First-principles data

lacunar spinel GaTa4Se8 was studied in r²SCAN, where its interband imaginary permittivity ε″ at 3 eV equals 9.1 and its interband imaginary permittivity ε″ at 5 eV equals 9.5.

MoRh2Pt4 (space group C2/m) was studied in r²SCAN, where its L* value equals 89, its CIELAB red-green coordinate a* equals 0.00, its CIELAB b* equals 1 and its CIELAB chroma C* equals 1.

Within r²SCAN, Ba3Pd2Cu (space group Pnma) is found to have a principal component of the electric field gradient at the copper site of 5.81 ×10²¹ V/m², a η_Q(Cu) of 0.12, an absolute value of the nuclear quadrupole coupling constant of copper of 30.9 MHz and a highest-frequency Cu NQR line of 15.5 MHz.

Within r²SCAN, ScAlGe2 (space group P4/mmm) is found to have a bare Drude plasma energy of 7.92 eV, a lowest bare plasma energy over all polarisations of 7.33 eV, a lowest plasmon energy ħω_pl of 16.30 eV, a −ε′/ε″ (633 nm) of 0.74, a solar absorptivity of the opaque material of 26 % and a visible light transmission (VLT) through a 10 nm film of 18 %.

Within PET-OMat-S (machine-learned potential), Zr4AgZn3 (space group P4/mmm) is found to have a lowest zone-centre optic mode frequency (negative when imaginary) of 64.33 cm-1.

C4H7BrINTe2 (space group Cc) (under 3 GPa) was studied in r²SCAN+D4, where its V/N equals 13.7 Å³ per atom.

Within HSE06 + SOC, n-type carriers in BiCuP2Se6 (space group R-3) is found to have a Seebeck coefficient α for a doping density of 1e+18/cm³ at 600 K of -607 μV K⁻¹, a Seebeck coefficient α for a doping density of 1e+19/cm³ at 600 K of -411 μV K⁻¹, a Seebeck coefficient α for a doping density of 1e+20/cm³ at 600 K of -229 μV K⁻¹ and a Seebeck coefficient α for a doping density of 1e+21/cm³ at 600 K of -63 μV K⁻¹.

ordered Ba0.5Ca0.5MgGe (space group P-3m1) was studied in r²SCAN, where its principal component of the electric field gradient at the barium site equals -3.61 ×10²¹ V/m², its η_Q(Ba) equals 0.00, its absolute value of the nuclear quadrupole coupling constant of barium equals 20.6 MHz, its highest-frequency Ba NQR line equals 10.3 MHz, its principal component of the electric field gradient at the calcium site equals 0.25 ×10²¹ V/m² and its η_Q(Ca) equals 0.00.

Within r²SCAN, La5AuGe3 (space group P-62m) is found to have a volume magnetization μ_0M of 0.078 T and a spin polarisation at the Fermi level of 25 %.

Sr2Pd2Al (space group Fdd2) was studied in r²SCAN, where its bare Drude plasma energy equals 2.48 eV, its lowest bare plasma energy over all polarisations equals 1.95 eV, its lowest plasmon energy ħω_pl equals 7.34 eV, its −ε′/ε″ (633 nm) equals 0.67, its solar absorptivity of the opaque material equals 39 % and its visible light transmission (VLT) through a 10 nm film equals 42 %.

cubic Co2MnSi(110)/mullite-type Bi2Al4O9(010) was studied in r²SCAN+rVV10, where its minimum interfacial distance equals 2.35 Å and its interface dipole barrier equals 1.22 eV.

GGG (Gd3Ga5O12) was studied in B3LYP, where its T_D equals 507 K. As measured, it has a Debye temperature of 515 K (garnet, from elastic constants).

Within r²SCAN, VRu6Ga5 (space group Immm) is found to have a N(E_F) of 0.64 per eV per atom.

La4SbTe3 (space group Cmmm) (lattice fixed to that of La4AsTe3) was studied in HSE12s, where its theoretical band gap equals 0.00 eV.

Within r²SCAN shifted to the HSE06 gap, Li3PuS4 (space group P2/c) is found to have a theoretical optical absorption onset relative to E_g of 0.09 eV.

Mg3InSn4 (space group P4/mmm) was studied in r²SCAN, where its formation energy from the elements equals -0.02 eV/atom.